- VMnP [P-62m]: DFT (r2SCAN) magnetic moment 0.73 μB per formula unit
- Au2GdBaGe2 [P-3m1]: DFT (r2SCAN) magnetic moment 0.00 μB per formula unit
- DyCd4 [Imma]: DFT (r2SCAN) (remark: 4f moments left out) magnetic moment 0.00 μB per formula unit
- Ac2TeI2 [R-3m]: DFT-PBE magnetic moment 0.00 μB per formula unit
- SrGeO3 [P21/c]: DFT (r2SCAN) magnetic moment 0.00 μB per formula unit
- HgBa2Br6 [P31m]: r²SCAN+rVV10 magnetic moment 0.00 μB per formula unit
- Al3HfSi [Pmmm]: DFT (r2SCAN) magnetic moment 0.00 μB per formula unit
- W6FeNi [Pm-3]: DFT-PBEsol (remark: another spin order may be lower) magnetic moment 2.14 μB per formula unit
- CuAs2 [Pca21]: hybrid DFT (HSE06) magnetic moment 0.00 μB per formula unit
- RhMn [Pm-3m]: DFT-PBEsol (remark: other calculations of this phase find no net moment) magnetic moment 4.04 μB per formula unit
- AlPO4 [I-4]: DFT (r2SCAN) magnetic moment 0.00 μB per formula unit
- SnZr2MgO6 [R-3]: r²SCAN+rVV10 magnetic moment 0.00 μB per formula unit
- CuPdC [Cmcm]: DFT (r2SCAN) magnetic moment 0.00 μB per formula unit
- Fe4Ba4O9F2 [P2]: DFT (r2SCAN) magnetic moment 0.00 μB per formula unit
- AlGa7P8 [F-43m]: r²SCAN+rVV10 magnetic moment 0.00 μB per formula unit
- Pt4CoFe5 [Cmmm]: DFT-PBEsol (remark: another spin order may be lower) magnetic moment 16.89 μB per formula unit